DFT results

Q: What does PET-MAD-S 1.6 (machine-learned potential) give for ZrNbCN (P3m1, #156)?
A: The bulk modulus is 263 GPa.

Task: estimate the r²SCAN+U+rVV10 result for goethite (ferric oxyhydroxide) (Pnma, #62).
Answer: calculated band gap 2.29 eV

Q: What does DFT (r2SCAN) give for Li₂Be₃SiN₄ (P3̄m1, #164)?
A: The density is 2.66 g/cm³, the energy above competing phases is -19 meV/atom and the cohesive energy is 5.02 eV/atom.

Q: What does hybrid DFT (HSE06) give for AgBa₂O₃ (silver barium oxide) (Immm, #71)?
A: The density is 6.58 g/cm³.